DFT results

Compound  Space group  Case  Method  Result
alpha-quartz SiO₂  -  phosphorus–boron defect pair (P_Si–B_Si)  r2SCAN meta-GGA  binding energy (positive if they attract) (B_Si(0) + P_Si(+1) → B_Si–P_Si(+1)) 0.35 eV; binding energy (positive if they attract) (B_Si(-1) + P_Si(+1) → B_Si–P_Si(0)) 1.39 eV
orthorhombic HfO₂  Pca2₁  hydrogen–hydrogen defect pair (Hᵢ–Hᵢ)  r2SCAN meta-GGA  binding energy (positive if they attract) (H_i(+1) + H_i(+1) → H_i–H_i(+2)) -0.10 eV; binding energy (positive if they attract) (H_i(-1) + H_i(+1) → H_i–H_i(0)) 0.40 eV; binding energy (positive if they attract) (H_i(-1) + H_i(-1) → H_i–H_i(-2)) 0.33 eV